Calculated properties

compound, symmetry, case, theory, remark, result
NiP2Pd3, Ibam, -, r²SCAN, -, reflectivity for light of wavelength 450 nm 40 %; reflectivity for light of wavelength 550 nm 43 %; reflectivity for light of wavelength 633 nm 49 %; reflectivity for light of wavelength 650 nm 50 %
"Si-H-N glass (27 at.% H and 13 at.% N, balance Si, mass density 1.966 g cm⁻³)", -, -, r2SCAN+rVV10, a learned potential made the glass; this method failed its lab check; its conductivities tend to be low, vibrational thermal conductivity at 100 K in the Allen–Feldman model 0.310 W m-1 K-1; vibrational thermal conductivity at 150 K in the Allen–Feldman model 0.406 W m-1 K-1; vibrational thermal conductivity at 200 K in the Allen–Feldman model 0.463 W m-1 K-1; vibrational thermal conductivity at 250 K in the Allen–Feldman model 0.498 W m-1 K-1; vibrational thermal conductivity at 400 K in the Allen–Feldman model 0.548 W m-1 K-1; vibrational thermal conductivity at 500 K in the Allen–Feldman model 0.562 W m-1 K-1
CuHgSeBr, Pmma, Se vacancy, DD-RSH-CAM, further charges may be stable, (0/2-) thermodynamic transition level above the valence band edge 2.50 eV; (0/2-) thermodynamic transition level below the conduction band edge 0.05 eV
Ta3Ni, Pm-3n, -, HSE06, -, density of states within about 0.2 eV of the Fermi energy 0.677 states/eV per atom; modulus of rigidity (Hill average) 102.6 GPa; VRH-averaged elastic modulus E 265.6 GPa; c11 432.3 GPa; c12 106.8 GPa; c44 74.68 GPa
IrMg8Zn2, Imm2, -, r²SCAN, -, bare intraband plasma frequency ħω_p 5.45 eV; unscreened plasma energy (minimum over polarisation directions) 4.65 eV; ħω of the lowest plasmon 12.22 eV; localised surface plasmon Q factor (−ε1/ε2) for 633 nm light 0.87; absorptance averaged over the solar spectrum in the opaque limit 25 %; T_vis of a 10 nm film 22 %
Ba2HfS2Se2, I4/mmm, "Al_Hf center, at the allowed chemical potentials that minimize its formation energy", r2SCAN+rVV10 with HSE06 band edges, further charges may be stable, defect formation energy at the valence band maximum (q = 0) 1.14 eV; defect formation energy at the valence band maximum (q = -1) 1.56 eV
CaOSZn, Cmc2_1, -, r²SCAN, -, Kurtz–Perry effective second-harmonic generation coefficient dKP 1.15 pm/V; maximum second-order NLO coefficient d for co-polarized fundamental and SH waves 2.51 pm/V; Miller's delta 0.032 pm/V
Bi3Cl4GdO4, Pmm2, -, r2SCAN+rVV10, -, volume 18.3 Å3/atom
AgAu6Sr2Zn, C2/m, -, r²SCAN, -, Bader partial charge averaged over Sr sites 1.51 e; Bader partial charge averaged over Ag sites -0.02 e; Bader partial charge averaged over Au sites -0.58 e; Bader partial charge averaged over Zn sites 0.49 e
Ba6MoWO12, R-3, -2% biaxial strain in the (10-10) plane, HSE06, -, calculated Eg 4.01 eV
CePtSn, P-62m, -, r²SCAN, -, "Drude plasma frequency 2.03 eV; root mean square (RMS) electron velocity on the Fermi surface 3.64 ×10⁵ m/s; electrical resistivity times electron MFP 46.4 ×10⁻¹⁶ Ω m²; lowest plasma frequency ωp 1.55 eV; ωp,max 2.75 eV; ρ × λ (best axis) 25.0 ×10⁻¹⁶ Ω m²"
LiO2Ru, Pnnm, -, r²SCAN, -, per-atom electron population of the occupied Ru(4d) states 6.4; Ru 4d-band center vs. EF (occupied states) -3.08 eV; per-atom electron population of the occupied O(2p) states 5.0; O 2p-band center vs. EF (occupied states) -5.38 eV
Mo4Nb3Ti4, C2/m, -, r²SCAN, -, CIELAB lightness L* 80; CIELAB a* 2; b* value 3; CIELAB chroma C* 3
HfLiRbSe3, Cmcm, -, r2SCAN+rVV10, -, Vzz at the Rb nucleus 3.54 ×10²¹ V/m²; asymmetry parameter η of the Rb EFG tensor 0.18; unsigned quadrupole coupling constant (QCC) of Rb 11.4 MHz; highest NQR transition frequency for Rb 5.74 MHz; Vzz at the Li nucleus -0.021 ×10²¹ V/m²; asymmetry parameter η of the Li EFG tensor 0.47
h-BN, P6_3/mmc, shear strain of +1.2% between the [11-20] and [0001] directions, LDA, -, energy relative to the unstrained structure 0.023 meV/atom; shear stress component 0.073 GPa
Hf2Mg2Sc3, Cmmm, -, r²SCAN, -, g(EF) 0.64 per eV per atom
Cr3W4, I4/mmm, -, r²SCAN, -, Bader partial charge averaged over W sites -0.20 e; Bader partial charge averaged over Cr sites 0.27 e
2H-MoS2, P6_3/mmc, Si_Mo center, r2SCAN+rVV10 with HSE06 band edges, -, (0/-) thermodynamic transition level above the valence band edge 0.43 eV; (0/-) thermodynamic transition level below the conduction band edge 1.04 eV; (-/2-) thermodynamic transition level above the valence band edge 0.81 eV; (-/2-) thermodynamic transition level below the conduction band edge 0.66 eV
Ag2CdGeSe2Te2, C2, n-type conduction, HSE06 with spin–orbit coupling, -, "S (900 K, doping 1e+18 cm⁻³) -342 μV/K; S (900 K, doping 1e+19 cm⁻³) -196 μV/K; S (900 K, doping 1e+20 cm⁻³) -116 μV/K"
BaCu3O4, Cmmm, "neutral Ba vacancy, Ba-rich", r²SCAN, -, defect formation energy without geometry optimisation 7.58 eV; ΔM_tot 0.0 μ_B
Rb2S4ScY, R-3m, -, r²SCAN, -, volume 25.9 Å3/atom
AgAuF4, Fddd, -, r2SCAN shifted to the HSE06 gap, -, "real part of the refractive index for E ∥ a at 589 nm 2.10; n (E ∥ b, λ = 589 nm) 1.69; refractive index for 589 nm light polarised parallel to the c-axis 1.92"
MgZn2S2Se, Imm2, -, PBEsol, -, "lowest q = 0 optical phonon frequency ν_opt (minus sign if imaginary) 70.32 cm-1; average high-frequency dielectric constant 5.703; lattice thermal conductivity at 300 K, averaged over x, y and z 12.60 W m-1 K-1; average κL at 300 K (isotopically pure) 13.17 W m-1 K-1; n_avg (long-wavelength limit, mean over directions) 2.388"
TiAl–SiGe(110) interface, -, -, r2SCAN with HSE06 band edges, this method failed its lab check, Schottky barrier height for electrons 0.49 eV; Schottky barrier height for holes 0.54 eV